Simulation summary

r2SCAN+rVV10 run on P21/m Pt6Si5(001) on Fm-3m LiCl(100) finished: shortest film–substrate distance = 2.45 Å, dipole potential step across the interface = 1.37 eV
r2SCAN+rVV10 shifted to the HSE06 gap run on AgS2IO8 (C2/m) finished: static refractive index n(0) = 1.90, electronic dielectric constant = 3.62, 589 nm refractive index = 1.96, optical anisotropy Δn in the long-wavelength limit = 0.370, optical anisotropy Δn (589 nm) = 0.426, reciprocal dispersive power = 22